First-principles data

cubic NpAl2 (Fd-3m) | r2SCAN | imaginary part of the interband dielectric function at 0.5 eV: 64 | imaginary part of the interband dielectric function at 0.75 eV: 58 | imaginary part of the interband dielectric function at 1 eV: 51 | imaginary part of the interband dielectric function at 1.25 eV: 46 | imaginary part of the interband dielectric function at 1.5 eV: 38 | imaginary part of the interband dielectric function at 2 eV: 23
triclinic ZnGa6Sn (P-1) | r2SCAN | imaginary part of the interband dielectric function at 3 eV: 11 | imaginary part of the interband dielectric function at 5 eV: 1.8
tetragonal Ti4Ni4Ge7 (I4/mmm) | r2SCAN | imaginary part of the interband dielectric function at 3 eV: 16 | imaginary part of the interband dielectric function at 5 eV: 14
Ba2Au7Sb (P-4m2) | r2SCAN | imaginary part of the interband dielectric function at 3 eV: 8.1 | imaginary part of the interband dielectric function at 5 eV: 6.2
orthorhombic Sr2NiAuSn4 (Amm2) | r2SCAN | imaginary part of the interband dielectric function at 0.5 eV: 40 | imaginary part of the interband dielectric function at 0.75 eV: 28 | imaginary part of the interband dielectric function at 1 eV: 18 | imaginary part of the interband dielectric function at 1.25 eV: 15 | imaginary part of the interband dielectric function at 1.5 eV: 15 | imaginary part of the interband dielectric function at 2 eV: 15
MgRhZn2 (P4/mmm) | r2SCAN | imaginary part of the interband dielectric function at 0.5 eV: 47 | imaginary part of the interband dielectric function at 0.75 eV: 30 | imaginary part of the interband dielectric function at 1 eV: 22 | imaginary part of the interband dielectric function at 1.25 eV: 14 | imaginary part of the interband dielectric function at 1.5 eV: 8.4 | imaginary part of the interband dielectric function at 2 eV: 6.3
trigonal Ti8Si2C3N3 (P-3m1) | r2SCAN | imaginary part of the interband dielectric function at 0.5 eV: 74 | imaginary part of the interband dielectric function at 0.75 eV: 53 | imaginary part of the interband dielectric function at 1 eV: 39 | imaginary part of the interband dielectric function at 1.25 eV: 32 | imaginary part of the interband dielectric function at 1.5 eV: 29 | imaginary part of the interband dielectric function at 2 eV: 24
monoclinic Y6SnSb2Te3 (C2/m) | r²SCAN+rVV10 | imaginary part of the interband dielectric function at 3 eV: 8.6 | imaginary part of the interband dielectric function at 5 eV: 9.4
orthorhombic Y3Mg (Immm) | r2SCAN | imaginary part of the interband dielectric function at 3 eV: 7.8 | imaginary part of the interband dielectric function at 5 eV: 4.2
TmCoGa5 (P4/mmm) | r2SCAN | imaginary part of the interband dielectric function at 0.5 eV: 36 | imaginary part of the interband dielectric function at 0.75 eV: 34 | imaginary part of the interband dielectric function at 1 eV: 29 | imaginary part of the interband dielectric function at 1.25 eV: 25 | imaginary part of the interband dielectric function at 1.5 eV: 23 | imaginary part of the interband dielectric function at 2 eV: 23
orthorhombic Sr2AuTe (Cmcm) | r²SCAN+rVV10 | imaginary part of the interband dielectric function at 3 eV: 7.9 | imaginary part of the interband dielectric function at 5 eV: 5.3
tetragonal LaNiPdSi2 (I-4m2) | r2SCAN | imaginary part of the interband dielectric function at 0.5 eV: 55 | imaginary part of the interband dielectric function at 0.75 eV: 35 | imaginary part of the interband dielectric function at 1 eV: 22 | imaginary part of the interband dielectric function at 1.25 eV: 14 | imaginary part of the interband dielectric function at 1.5 eV: 11 | imaginary part of the interband dielectric function at 2 eV: 9.5
orthorhombic NbCoB2 (Pnma) | r2SCAN | imaginary part of the interband dielectric function at 0.5 eV: 66 | imaginary part of the interband dielectric function at 0.75 eV: 54 | imaginary part of the interband dielectric function at 1 eV: 42 | imaginary part of the interband dielectric function at 1.25 eV: 37 | imaginary part of the interband dielectric function at 1.5 eV: 27 | imaginary part of the interband dielectric function at 2 eV: 21
orthorhombic Ba2Zn2In (Cmmm) | r2SCAN | imaginary part of the interband dielectric function at 3 eV: 5.7 | imaginary part of the interband dielectric function at 5 eV: 3.3
SbAs3 (Pmm2) | r2SCAN | imaginary part of the interband dielectric function at 0.5 eV: 80 | imaginary part of the interband dielectric function at 0.75 eV: 53 | imaginary part of the interband dielectric function at 1 eV: 41 | imaginary part of the interband dielectric function at 1.25 eV: 36 | imaginary part of the interband dielectric function at 1.5 eV: 33 | imaginary part of the interband dielectric function at 2 eV: 25
rhombohedral Ba2NiPd (R3m) | r²SCAN+rVV10 | imaginary part of the interband dielectric function at 0.5 eV: 32 | imaginary part of the interband dielectric function at 0.75 eV: 21 | imaginary part of the interband dielectric function at 1 eV: 17 | imaginary part of the interband dielectric function at 1.25 eV: 16 | imaginary part of the interband dielectric function at 1.5 eV: 14 | imaginary part of the interband dielectric function at 2 eV: 13
tetragonal La2MgNi3P4 (P-4m2) | r2SCAN | imaginary part of the interband dielectric function at 3 eV: 13 | imaginary part of the interband dielectric function at 5 eV: 11
orthorhombic TbRu2CP (Cmcm) | r2SCAN | imaginary part of the interband dielectric function at 0.5 eV: 38 | imaginary part of the interband dielectric function at 0.75 eV: 28 | imaginary part of the interband dielectric function at 1 eV: 30 | imaginary part of the interband dielectric function at 1.25 eV: 28 | imaginary part of the interband dielectric function at 1.5 eV: 25 | imaginary part of the interband dielectric function at 2 eV: 18
Mg6Pt5Ag (P2/m) | r2SCAN | imaginary part of the interband dielectric function at 3 eV: 8.7 | imaginary part of the interband dielectric function at 5 eV: 4.5
monoclinic Ag3Bi2SnSe6 (C2/m) | r2SCAN | imaginary part of the interband dielectric function at 0.5 eV: 0.50 | imaginary part of the interband dielectric function at 0.75 eV: 18 | imaginary part of the interband dielectric function at 1 eV: 6.5 | imaginary part of the interband dielectric function at 1.25 eV: 5.7 | imaginary part of the interband dielectric function at 1.5 eV: 6.2 | imaginary part of the interband dielectric function at 2 eV: 14
orthorhombic Mg5NiAg2 (Pbam) | r2SCAN | imaginary part of the interband dielectric function at 3 eV: 7.2 | imaginary part of the interband dielectric function at 5 eV: 2.0